r2SCAN+rVV10 run on ordered FeTe0.25Se0.75 [Amm2] finished: mean phonon frequency (Fe) = 189 cm-1, mean phonon frequency (Te) = 115 cm-1, mean phonon frequency (Se) = 150 cm-1
DFT (r2SCAN) run on TmBi2O4I [P4/mmm], calculated at 300 K finished: median speed (heat carriers along the worst direction) = 1.6 km/s, median lifetime (heat carriers along the worst direction) = 38 ps
DFT (r2SCAN) run on Cs4Zn3F10 [Cmce] finished: vibrational free energy (50 K) = 34 meV/atom, vibrational free energy (100 K) = 29 meV/atom, vibrational free energy (200 K) = 9 meV/atom, vibrational free energy (298 K) = -22 meV/atom, vibrational free energy (600 K) = -157 meV/atom, vibrational free energy (1000 K) = -396 meV/atom
r2SCAN+rVV10 with HSE06 band edges run on gallium phosphide (100) on top of rhodium(III) oxide (100) finished: valence offset (film less substrate) = 0.81 eV, conduction offset (film less substrate) = 0.46 eV